Computed values

| Compound | Symmetry | Theory | Result |
|---|---|---|---|
| orthorhombic O1 Pb1 | Pnma, orthorhombic | r2SCAN+rVV10 | single-crystal elastic constant C11 35.5 GPa; single-crystal elastic constant C12 14.6 GPa; single-crystal elastic constant C13 12.9 GPa; single-crystal elastic constant C22 109 GPa; single-crystal elastic constant C23 8.8 GPa; single-crystal elastic constant C33 49.1 GPa |
| monoclinic Ca1 Cr1 La1 O6 Sn1 | Pc, monoclinic | r2SCAN+U | single-crystal elastic constant C44 98.3 GPa; single-crystal elastic constant C55 85.7 GPa; single-crystal elastic constant C66 92.2 GPa; single-crystal elastic constant C15 -1.1 GPa; single-crystal elastic constant C25 0.5 GPa; single-crystal elastic constant C35 1.0 GPa |
| tetragonal Al1 Cr1 V2 | P4/mmm, tetragonal | DFT (r2SCAN) | single-crystal elastic constant C11 223 GPa; single-crystal elastic constant C12 77.4 GPa; single-crystal elastic constant C13 71.4 GPa; single-crystal elastic constant C33 197 GPa; single-crystal elastic constant C44 106 GPa; single-crystal elastic constant C66 108 GPa |
| Sr2CoCuP2 | P-6m2 | DFT (r2SCAN) | single-crystal elastic constant C11 143 GPa; single-crystal elastic constant C12 33.0 GPa; single-crystal elastic constant C13 38.2 GPa; single-crystal elastic constant C33 111 GPa; single-crystal elastic constant C44 40.9 GPa |
| CoPtIrO6 | P-31c | r2SCAN+U | single-crystal elastic constant C11 287 GPa; single-crystal elastic constant C12 132 GPa; single-crystal elastic constant C13 98.8 GPa; single-crystal elastic constant C33 154 GPa; single-crystal elastic constant C44 66.4 GPa; single-crystal elastic constant C15 -29.0 GPa |
| orthorhombic Ag1 Se2 Tm1 | P212121, orthorhombic | DFT (r2SCAN) | single-crystal elastic constant C44 29.5 GPa; single-crystal elastic constant C55 29.8 GPa; single-crystal elastic constant C66 23.5 GPa |
| LaTeCl | Pnma | r2SCAN+rVV10 | single-crystal elastic constant C44 34.5 GPa; single-crystal elastic constant C55 29.5 GPa; single-crystal elastic constant C66 43.6 GPa |
| orthorhombic Ni1 P1 | Pbca, orthorhombic | DFT (r2SCAN) | single-crystal elastic constant C44 68.3 GPa; single-crystal elastic constant C55 114 GPa; single-crystal elastic constant C66 57.1 GPa |
| monoclinic Cl8 Hg2 Pd1 Tl2 | C2/m, monoclinic | r2SCAN+rVV10 | single-crystal elastic constant C11 47.9 GPa; single-crystal elastic constant C12 13.3 GPa; single-crystal elastic constant C13 16.8 GPa; single-crystal elastic constant C22 38.2 GPa; single-crystal elastic constant C23 11.0 GPa; single-crystal elastic constant C33 31.4 GPa |
| trigonal Ag1 Al2 Au2 Sc1 | P-3m1, trigonal | DFT (r2SCAN) | single-crystal elastic constant C11 212 GPa; single-crystal elastic constant C12 99.7 GPa; single-crystal elastic constant C13 82.6 GPa; single-crystal elastic constant C33 123 GPa; single-crystal elastic constant C44 39.2 GPa; single-crystal elastic constant C14 0.2 GPa |
| Sb8Se9S3 | P-1 | r2SCAN+rVV10 | single-crystal elastic constant C11 83.3 GPa; single-crystal elastic constant C12 23.2 GPa; single-crystal elastic constant C13 15.6 GPa; single-crystal elastic constant C22 41.1 GPa; single-crystal elastic constant C23 14.3 GPa; single-crystal elastic constant C33 29.9 GPa |
| rhombohedral Cl1 O3 Rb1 | R3m, rhombohedral | DFT (r2SCAN) | single-crystal elastic constant C11 41.4 GPa; single-crystal elastic constant C12 13.8 GPa; single-crystal elastic constant C13 14.8 GPa; single-crystal elastic constant C33 22.1 GPa; single-crystal elastic constant C44 13.1 GPa; single-crystal elastic constant C14 -1.0 GPa |